Computed values

RbLiCuBr4 in P-1 by r2SCAN+rVV10 -> unit-cell volume 404.9 Å³, number of formula units Z 2, volume per atom 28.92 Å³
In2(NH2)S2Cl in Pmmn by HSE06+D3 -> unit-cell volume 266.1 Å³, number of formula units Z 2
ScCuGe in P63mc by r2SCAN -> unit-cell volume 97.74 Å³, number of atoms in the cell 6
Zr2O in P4_2/mnm by PBEsol -> unit-cell volume (6 atoms) 93.56 Å³
Hg3TaOF5 in P1 by r2SCAN+D4 -> unit-cell volume (Z = 1) 179.5 Å³
WMo2N3 in P4/mmm by r2SCAN -> unit-cell volume 68.70 Å³, number of atoms in the cell 6
NbPd6In in P4/mmm by r2SCAN -> unit-cell volume 125.0 Å³, number of atoms in the cell 8, volume per atom 15.62 Å³
Y2FeRuO7 in Imma by r2SCAN+U -> unit-cell volume 520.5 Å³, number of atoms in the cell 44
HfTa3Nb3C7 in R3m by r2SCAN -> unit-cell volume (hexagonal axes) 477.0 Å³, number of atoms in the cell 42
antifluorite Mg2Pb by revPBE+D3 -> unit-cell volume (12 atoms) 308.4 Å³, volume per atom 25.70 Å³
ordered YbNi2As1.5P0.5 in Amm2 by GAM -> unit-cell volume (20 atoms) 309.3 Å³
Sr3CaO4 in Pm-3m by TM -> unit-cell volume 132.1 Å³, number of formula units Z 1
CsLiHgTe2 in I-4m2 by LDA -> unit-cell volume 308.3 Å³, number of atoms in the cell 10, volume per atom 30.83 Å³
MgBe2(PO4)2 in P2_1/c by r2SCAN -> unit-cell volume (Z = 4) 530.9 Å³
InI2F in Immm by r2SCAN+rVV10 -> unit-cell volume 244.4 Å³, number of atoms in the cell 8
MnZnGe in P4/nmm by HISS (remark: not the ground state) -> unit-cell volume 103.3 Å³, number of atoms in the cell 6
Li4IrPtGa2 in R3m by r2SCAN -> unit-cell volume (hexagonal axes, 24 atoms) 320.4 Å³
Mn3FeAl11 in P1 by r2SCAN -> unit-cell volume (15 atoms) 209.7 Å³, volume per atom 13.98 Å³
RhSn2 in I4/mcm by PET-OMAD-S (machine-learned potential) -> unit-cell volume (Z = 4) 231.9 Å³, volume per atom 19.32 Å³
Tm6ReO12 in R-3 by r2SCAN -> unit-cell volume (hexagonal axes, 57 atoms) 728.5 Å³, volume per atom 12.78 Å³
NbMoSe3Te in P3m1 by optB88-vdW -> unit-cell volume (Z = 1) 141.4 Å³, volume per atom 23.57 Å³
PtTl2F6 in P-3m1 by LDA -> unit-cell volume (Z = 1) 132.0 Å³, volume per atom 14.66 Å³
NiPd3 in Pm-3m by PBE -> unit-cell volume (4 atoms) 57.48 Å³
Ca2TaZrO6 in R3 by r2SCAN -> unit-cell volume (hexagonal axes) 386.6 Å³, number of atoms in the cell 30, volume per atom 12.89 Å³
Ti2Al5 in R-3m by PBEsol -> unit-cell volume (hexagonal axes, Z = 3) 344.7 Å³
B3Sb2As in Imm2 by PBEsol -> unit-cell volume (12 atoms) 196.4 Å³
Sc4PtNi3 in R-3m by MACE-MPA-0 (machine-learned potential) -> unit-cell volume (hexagonal axes, Z = 3) 395.6 Å³, volume per atom 16.48 Å³
MgMnRh2 in Fm-3m by PBEsol (remark: not the ground state) -> unit-cell volume 220.2 Å³, number of atoms in the cell 16
Tl2Ag2SiSe4 in Ibam by r2SCAN -> unit-cell volume (36 atoms) 955.8 Å³, volume per atom 26.55 Å³
MoBC in P-6m2 by LDA -> unit-cell volume 24.69 Å³, number of atoms in the cell 3
TaSiC2 in P3m1 by PET-OMat-S (machine-learned potential) -> unit-cell volume (16 atoms) 198.3 Å³
GeHf3O8 in C2 by PET-OMat-S (machine-learned potential) -> unit-cell volume 669.3 Å³, number of atoms in the cell 24, volume per atom 27.89 Å³